{"compound": "Mg3CdZn2Te3S3", "space_group": "Pm", "method": "PBEsol", "unit cell volume [Å³]": 631.5, "number of formula units Z": 2}
{"compound": "thallium tetrafluoroaluminate", "space_group": "P4/mmm, tetragonal", "method": "PBEsol", "unit-cell volume (Z = 1) [Å³]": 84.01}
{"compound": "TaNbCo4Al6", "space_group": "I4/mmm, tetragonal", "method": "PBEsol", "unit cell volume [Å³]": 309.9, "number of formula units Z": 2}
{"compound": "Hf2ZrMoO8", "space_group": "P2, monoclinic", "method": "PBE", "conventional cell volume (12 atoms) [Å³]": 168.0}
{"compound": "HfTiVN3", "space_group": "P3m1, trigonal", "method": "PBEsol", "unit cell volume (Z = 1) [Å³]": 58.37, "volume per atom [Å³]": 9.728}
{"compound": "NiLuZn", "space_group": "P-62m, hexagonal", "method": "r2SCAN", "conventional cell volume (Z = 3) [Å³]": 150.0, "volume per atom [Å³]": 16.67}
{"compound": "cubic perovskite lithium strontium hydride", "method": "r2SCAN+rVV10", "conventional cell volume (5 atoms) [Å³]": 54.05}
{"compound": "2H-tungsten(IV) sulfide", "space_group": "P6_3/mmc, hexagonal", "method": "rev-vdW-DF2", "conventional cell volume (6 atoms) [Å³]": 107.9}